First-principles data

DFT-PBEsol gives Ti₂GeO₆ (No. 5) a volume of the unit cell of 307.8 Å³ and a number of atoms in the cell of 18.
DFT-PBE predicts that fcc Pt has a unit cell volume (4 atoms) of 62.20 Å³.
SevenNet-l3i5 (machine-learned potential) gives Sc₃PdO (No. 63) a volume of the unit cell of 341.0 Å³, a number of formula units Z of 4 and a volume per atom of 17.05 Å³.
r2SCAN+U gives Ca₄Y₂Al₇Cr₂SiO₂₄ (No. 1) a unit cell volume (Z = 2) of 870.4 Å³ and a volume per atom of 10.88 Å³.
DFT (LDA) gives Ga₄AlIn₃As₈ (No. 160) a volume of the conventional unit cell (hexagonal axes) of 1152 Å³, a number of formula units Z of 3 and a volume per atom of 24.01 Å³.
BEEF-vdW predicts that Rb₂ZnH₄ (No. 139) has a unit cell volume (Z = 2) of 242.4 Å³.
optB86b-vdW gives spinel CoCr₂O₄ (No. 227) a unit cell volume of 568.4 Å³ and a number of formula units Z of 8.
DFT-r2SCAN predicts that Ti3Se4 (P63/m) has a volume of the unit cell (14 atoms) of 303.5 Å³.
DFT-PBEsol predicts that SrAuSe2 (C2/m) (remark: doubtful: the cells may differ in a second way, such as a distortion that only some of them made, so their differences needn't come from the stated change) has a volume of the conventional unit cell (8 atoms) of 203.5 Å³.
DFT-PBEsol predicts that Ta₂NbC₃ (No. 71) has a conventional cell volume of 131.6 Å³ and a number of atoms in the cell of 12.
DFT-r2SCAN predicts that TiNi₂Si₂ (No. 139) has a volume of the conventional unit cell (Z = 2) of 127.3 Å³.
DFT-PBE gives Fe₂PtNi (No. 10) a cell volume of 51.14 Å³, a number of formula units Z of 1 and a volume per atom of 12.79 Å³.
DFT-PBEsol predicts that YC (Cmcm) has a conventional cell volume of 124.9 Å³, a number of atoms in the cell of 8 and a volume per atom of 15.62 Å³.
DFT-PBEsol gives ordered In₀.₅Ga₂.₅BP₄ (No. 160) a unit cell volume (hexagonal axes) of 889.1 Å³ and a number of atoms in the cell of 48.
DFT-r2SCAN gives Li2ThPt2 (I4/mmm) a volume of the unit cell (10 atoms) of 190.2 Å³.
SevenNet-l3i5 (machine-learned potential) predicts that BaMgCu₂ (No. 166) has a volume of the conventional unit cell (hexagonal axes) of 306.9 Å³ and a number of atoms in the cell of 12.
RPBE gives In3PAs2 (Imm2) a unit cell volume of 358.2 Å³ and a number of formula units Z of 2.
DFT-r2SCAN predicts that LaY5As6 (C2/m) has a conventional cell volume of 613.2 Å³ and a number of formula units Z of 2.
DFT-r2SCAN gives MgIr₂Ga (No. 123) a cell volume (4 atoms) of 56.18 Å³.
SG4 predicts that AgInAl₂Te₄ (No. 82) has a conventional cell volume (16 atoms) of 455.6 Å³.
r2SCAN+rVV10 gives KAg2AsO4 (I-42m) a volume of the unit cell of 239.2 Å³ and a number of atoms in the cell of 16.
PBE0 gives Mg6SeTe5 (R3) a volume of the unit cell (hexagonal axes) of 1166 Å³ and a number of formula units Z of 3.
DFT-r2SCAN predicts that Ac₃ThRh₄ (No. 25) has a unit-cell volume (Z = 1) of 201.1 Å³.
DFT-r2SCAN predicts that LaPt₂Si₂ (No. 129) has a unit cell volume (Z = 2) of 183.0 Å³.
PET-MAD-S 1.6 (machine-learned potential) predicts that Ga₃AlN₃Sb (No. 6) has a cell volume of 125.2 Å³ and a number of formula units Z of 1.
DFT-PBEsol predicts that AlRhCu2Ni2 (Imm2) has a cell volume V of 142.9 Å³ and a number of formula units Z of 2.
DFT-r2SCAN gives TiW₄Si₃ (No. 140) a unit cell volume of 455.7 Å³, a number of formula units Z of 4 and a volume per atom of 14.24 Å³.
SevenNet-l3i5 (machine-learned potential) predicts that Sr2ThLi2Te5 (C2/m) has a volume of the unit cell of 652.6 Å³, a number of formula units Z of 2 and a volume per atom of 32.63 Å³.
DFT-r2SCAN gives Zn2V2O7 (P-1) a volume of the unit cell of 271.5 Å³, a number of atoms in the cell of 22 and a volume per atom of 12.34 Å³.
GFN1-xTB (tight binding) predicts that Rh (R-3m) has a volume of the conventional unit cell (hexagonal axes) of 128.9 Å³ and a number of atoms in the cell of 9.
DFT-HSE06 gives Sr₃As₂ (No. 71) a unit-cell volume (Z = 2) of 404.1 Å³.
r2SCAN+rVV10 gives RbAg₃GeS₄ (No. 11) a cell volume V of 441.7 Å³ and a number of formula units Z of 2.